According to r2SCAN, Ti$_6$IrGa$_3$ in P2$_1$/m has a mean Bader basin volume (Ti) of 11.8 Å³, a mean Bader basin volume (Ir) of 24.9 Å³ and a mean Bader basin volume (Ga) of 20.1 Å³.

According to r2SCAN, C15H15FN4O4 in P-1 has a r2SCAN gap without the coupling of 3.26 eV.

At the r²SCAN+rVV10 with HSE06 band edges level, $\mathrm{V_{Sn}}$ in MgGa$_2$SnAs$_4$ in I$\bar{4}$2m (remark: further charges may be stable) shows a zero phonon line (hole capture at charge +1) of 0.64 eV, a relaxation energy (hole capture at charge +1) of 0.67 eV, a mean phonon energy (hole capture at charge +1) of 14 meV, a lower bound on the Huang Rhys factor (hole capture at charge +1) of 46.6 and a classical barrier to nonradiative capture (hole capture at charge +1) of 0.00 eV.

At the PBEsol level, Y$_3$C$_2$ in R$\bar{3}$m (under 0.5 GPa) shows a volume of 20.4 Å³/atom.

According to HSE06, $\mathrm{Cl_{i}}$ in melt-quenched amorphous Al-N (50 at.% N, balance Al) (remark: this method missed its lab check in oxides; a learned potential made the glass; only 2 of 6 sites gave a value) has a standard deviation over sites of the vertical level above valence band (charge +1 to 0) of 0.32 eV.

According to r2SCAN, ZnAlAsSe in R3m has a highest polar longitudinal frequency of 393 cm-1.

Experimentally, NiCO3 (R-3c) has a formation enthalpy of -685.5 kJ/mol (298 K). At the vdW-DF2 level, gaspéite (NiCO$_3$) shows an energy of formation of -1.29 eV/atom.

At the DD-RSH-CAM with spin-orbit coupling level, Mg3SeS2 in Cc shows a calculated band gap of 5.02 eV.

At the r²SCAN+rVV10 level, rock-salt NaBr in Fm$\bar{3}$m (temperature: 300 K) shows a frequency below which heat is carried in 100 nm grains (50%) of 61 cm-1 and a frequency below which heat is carried in 100 nm grains (90%) of 94 cm-1.

According to r2SCAN, Sc2W4Al3C3 in C2/c has a states at the Fermi level per eV per atom of its element (Sc 3d) of 0.54, a states at the Fermi level per eV per atom of its element (W 5d) of 0.93, a states at the Fermi level per eV per atom of its element (Al 3p) of 0.18 and a states at the Fermi level per eV per atom of its element (C 2p) of 0.11.

According to r2SCAN, orthorhombic RbCuAm2S4 in #63 has a resistivity times mean free path along worst axis of 98.1 ×10⁻¹⁶ Ω m² and a spin polarisation of current of 100 %.

At the r2SCAN level, the (0001) surface of Mg5Rh2 in P63/mmc (ending in Mg over 3 Mg and, on the other side, ending in 3 Mg over Mg3Rh4) shows a mean surface energy of 0.96 J/m² and a mean tensile surface stress averaged over directions of 1.8 N/m.

At the r²SCAN+rVV10 level, melt-quenched amorphous In$_{0.66}$Al$_{0.16}$Ga$_{0.11}$Sn$_{0.07}$O$_{1.53}$ (remark: a learned potential made the glass; this method failed its lab check; its conductivities tend to be low) shows a Allen-Feldman thermal conductivity (600 K) of 0.829 W/(m K).

At the HSE06 level, Sr$_2$CoPoO$_6$ in P2$_1$/c shows a calculated band gap of 1.15 eV.

According to PET-OMat-S (machine-learned potential), Ti$_4$VSe$_8$ in C2/m has a bulk modulus of 53 GPa.

At the r2SCAN level, CaRu$_2$Si$_2$ in I4/mmm shows a permittivity at 633 nm (ε1) of 1.4 and a permittivity at 633 nm (ε2) of 15.

According to HSE06 + SOC, electrons in CuC2NH2Br in P-1 has a highest power factor over relaxation time (300 K) of 9.8 ×10¹⁰ W/(m K² s), a highest power factor over relaxation time (600 K) of 14 ×10¹⁰ W/(m K² s) and a highest power factor over relaxation time (900 K) of 14 ×10¹⁰ W/(m K² s).

According to r2SCAN, ordered PbSe$_{0.8}$Te$_{0.2}$ in P3m1 has a hole mass (harmonic mean over directions) of 0.305 m_e.

At the r2SCAN level, SrIn$_5$Al in P4/mmm shows a nearest neighbours (In–Al) of 2.92 Å, a nearest neighbours (In–In) of 3.11 Å and a nearest neighbours (Sr–In) of 3.37 Å.

According to r²SCAN+rVV10, a film of trigonal SiO$_2$(10$\bar{1}$0) on ZnO(10$\bar{1}$0) has a shortest distance across of 1.64 Å.

According to r2SCAN, BaGaGeH in P3m1 (at 600 K) has a lattice thermal conductivity (a) of 3.8 W/(m K), a lattice thermal conductivity (b) of 3.8 W/(m K) and a lattice thermal conductivity (c) of 2.6 W/(m K).

In experiments on ZnS (phase not stated), the band gap is 3.6 eV (bulk). At the r²SCAN + SOC level, 9R-ZnS shows a r2SCAN gap with the coupling of 2.73 eV.

At the HSE06 level, the $\mathrm{F_{i}}$–$\mathrm{P_{Si}}$ complex in 4H-SiC shows a metastable transition level above valence band (+2/+1) of 1.41 eV and a metastable transition level below conduction band (+2/+1) of 1.73 eV.

At the r²SCAN+rVV10 level, a film of ZrSe$_3$(001) on SiC$_2$N$_4$(110) shows a work of separation of 0.01 J/m², a shortest distance across of 2.15 Å and an interface dipole of 0.42 eV.